At the HSE06 hybrid DFT level, Na4MoN2SO (P1) shows a conventional cell volume (18 atoms) of 318.3 Å³.

At the MACE-MPA-0 (machine-learned potential) level, C40 vanadium disilicide (P6422, no. 181) shows a unit-cell volume of 113.6 Å³ and a number of formula units Z of 3.

At the DFT (PBE) level, tetragonal erbium nickel germanide (Er4NiGe) (P4/mcc, no. 124) shows a unit cell volume of 290.9 Å³ and a number of formula units Z of 2.

At the HSE06 hybrid DFT level, orthorhombic calcium palladium rhodium fluoride (Ca6Pd5RhF24) (Fmmm, no. 69) shows a unit-cell volume (144 atoms) of 1964 Å³.